DFT results

At the r2SCAN+rVV10 level, CaCeCuSe3 (Cmcm) shows a mean Bader effective charge QB of Ca of 1.53 e, a mean Bader effective charge QB of Ce of 1.75 e, a mean Bader effective charge QB of Cu of 0.27 e and a mean Bader effective charge QB of Se of -1.18 e.

At the r2SCAN level, Ba2VSe3F2 (Pnma) shows a mean Bader effective charge QB of Ba of 1.61 e, a mean Bader effective charge QB of V of 1.44 e, a mean Bader effective charge QB of Se of -0.98 e and a mean Bader effective charge QB of F of -0.86 e.

According to r2SCAN, Ba2AgZn2 (C2/m) has a mean Bader effective charge QB of Ba of 1.11 e, a mean Bader effective charge QB of Ag of -0.88 e and a mean Bader effective charge QB of Zn of -0.67 e.

At the r2SCAN+rVV10 level, NiSb2Se4 (C2/m) shows a mean Bader effective charge QB of Ni of 0.69 e, a mean Bader effective charge QB of Sb of 1.00 e and a mean Bader effective charge QB of Se of -0.67 e.

According to r2SCAN+rVV10, C15H16INO (P-1) has a mean Bader effective charge QB of C of 0.13 e, a mean Bader effective charge QB of H of 0.08 e, a mean Bader effective charge QB of O of -1.16 e, a mean Bader effective charge QB of N of -1.32 e and a mean Bader effective charge QB of I of -0.72 e.

According to r2SCAN, KZnUN3 (P21/m) has a mean Bader effective charge QB of K of 0.82 e, a mean Bader effective charge QB of Zn of 1.01 e, a mean Bader effective charge QB of U of 2.50 e and a mean Bader effective charge QB of N of -1.44 e.

According to r2SCAN, TiIrPtAl (I-4m2) has a mean Bader effective charge QB of Ti of 1.57 e, a mean Bader effective charge QB of Ir of -1.86 e, a mean Bader effective charge QB of Pt of -1.68 e and a mean Bader effective charge QB of Al of 1.98 e.

According to r2SCAN, Zr4SnC3 (P63/mmc) has a mean Bader effective charge QB of Zr of 1.81 e, a mean Bader effective charge QB of Sn of -0.99 e and a mean Bader effective charge QB of C of -2.09 e.

According to r2SCAN, MnPd6Pt (Fm-3m) has a mean Bader effective charge QB of Mn of 1.00 e, a mean Bader effective charge QB of Pd of -0.12 e and a mean Bader effective charge QB of Pt of -0.25 e.

According to r2SCAN, Mo2Rh5Ir (Amm2) has a mean Bader effective charge QB of Mo of 1.06 e, a mean Bader effective charge QB of Rh of -0.31 e and a mean Bader effective charge QB of Ir of -0.59 e.

At the r2SCAN+U level, CoUO4 (Imma) shows a mean Bader effective charge QB of Co of 1.47 e, a mean Bader effective charge QB of U of 3.03 e and a mean Bader effective charge QB of O of -1.12 e.

At the r2SCAN+rVV10 level, C15H9NO3 (P-1) shows a mean Bader effective charge QB of C of 0.28 e, a mean Bader effective charge QB of H of 0.09 e, a mean Bader effective charge QB of O of -1.18 e and a mean Bader effective charge QB of N of -1.40 e.

At the r2SCAN level, Y6PtAu5 (Immm) shows a mean Bader effective charge QB of Y of 1.74 e, a mean Bader effective charge QB of Pt of -2.05 e and a mean Bader effective charge QB of Au of -1.67 e.

According to r2SCAN+rVV10, Rb5PtAs2 (P63/mmc) has a mean Bader effective charge QB of Rb of 0.70 e, a mean Bader effective charge QB of Pt of -0.94 e and a mean Bader effective charge QB of As of -1.28 e.

According to r2SCAN+rVV10, PdZrTe3 (P21/m) has a mean Bader effective charge QB of Pd of -0.35 e, a mean Bader effective charge QB of Zr of 1.70 e and a mean Bader effective charge QB of Te of -0.45 e.

According to r2SCAN, CuAl2-type FeGe2 has a mean Bader effective charge QB of Fe of 0.07 e and a mean Bader effective charge QB of Ge of -0.03 e.

According to r2SCAN, Bi4V2O11 (P21/c) has a mean Bader effective charge QB of Bi of 2.01 e, a mean Bader effective charge QB of V of 2.26 e and a mean Bader effective charge QB of O of -1.14 e.

According to r2SCAN, Ag2SiF8 (C2/m) has a mean Bader effective charge QB of Ag of 1.33 e, a mean Bader effective charge QB of Si of 3.42 e and a mean Bader effective charge QB of F of -0.76 e.

At the r2SCAN+rVV10 level, RbMnAs (P4/nmm) shows a mean Bader effective charge QB of Rb of 0.71 e, a mean Bader effective charge QB of Mn of 0.81 e and a mean Bader effective charge QB of As of -1.52 e.

At the r2SCAN level, Ge11Si18As3 (P1) shows a mean Bader effective charge QB of Ge of -0.17 e, a mean Bader effective charge QB of Si of 0.23 e and a mean Bader effective charge QB of As of -0.77 e.

According to r2SCAN, Hägg carbide (Fe5C2) has a mean Bader effective charge QB of Fe of 0.52 e and a mean Bader effective charge QB of C of -1.31 e.

According to r2SCAN, YRuGe2 (Immm) has a mean Bader effective charge QB of Y of 1.71 e, a mean Bader effective charge QB of Ru of -0.95 e and a mean Bader effective charge QB of Ge of -0.38 e.

At the r2SCAN level, IrV2Te6 (C2/m) shows a mean Bader effective charge QB of Ir of -0.31 e, a mean Bader effective charge QB of V of 1.10 e and a mean Bader effective charge QB of Te of -0.32 e.

According to r2SCAN, CaLaAl3O7 (P21) has a mean Bader effective charge QB of Ca of 1.65 e, a mean Bader effective charge QB of La of 2.22 e, a mean Bader effective charge QB of Al of 2.55 e and a mean Bader effective charge QB of O of -1.65 e.